[PBE0] Na2AgCl3 [Immm], +2% biaxial strain in the (001) plane (remark: without LO-TO splitting): highest optical phonon frequency at Γ = 168 1/cm
[rev-vdW-DF2] ZrRh2Au [P4/mmm] (remark: without LO-TO splitting): highest optical phonon frequency at Γ = 198 1/cm
[r²SCAN] SrYIn [I4/mmm]: electric field gradient V_zz at Sr = -0.01 ×10²¹ V/m², electric field gradient V_zz at Y = -8.40 ×10²¹ V/m², asymmetry parameter η of the Y EFG tensor = 0.04, electric field gradient V_zz at In = 16.7 ×10²¹ V/m², asymmetry parameter η of the In EFG tensor = 0.00, size of the In NMR quadrupolar coupling C_Q = 312 MHz
[HSE06] (10-10)-oriented Sc3PtGa5 surface [P-62m], 17.2 Å slab: workfunction = 3.85 eV
[r2SCAN+U] Sn2MoO6 [P4_2/mnm]: B = 219 GPa
[r2SCAN+rVV10] CsRbSe [Pnma]: effective mass of electrons = 0.29 m_0
[r²SCAN] Sr2Ni3IrSn4 [P-4m2]: saturation magnetic polarisation J_s = 0.028 T, P(E_F) = 3 %
[r²SCAN] Ba2IrO4 [I4/mmm], neutral iridium vacancy, Ir-rich limit: formation energy before relaxation = 3.87 eV, change in net magnetic moment = 5 μB
[r2SCAN+rVV10] Cs2NbOCl5 [I4mm]: V/N = 28.9 A^3/atom
[PET-OMat-S (machine-learned potential)] Sn4SSe2Te [Pmm2]: largest normal-mode wavenumber at the simulation cell's Brillouin-zone center = 188.9 1/cm
[r2SCAN+rVV10 with HSE06 band edges] rhombohedral RbSmO2 (10-14) grown on orthorhombic CsPbBr3 (010) (remark: 4f levels left out): E_v(RbSmO2) - E_v(CsPbBr3) = -0.434 eV, E_c(RbSmO2) - E_c(CsPbBr3) = 2.78 eV
[r2SCAN+U] Ni2(O3)(SO4) [Pmn21]: conduction-band density-of-states effective mass = 5.6 m_0, effective conduction band density of states (300 K) = 3.3e+20 cm^-3, energy offset of the next same-spin conduction band = 0.03 eV, m_h* = 6.7 m_0, hole DOS mass m_dh = 11 m_0, effective density of states in the valence band at 300 K = 8.9e+20 cm^-3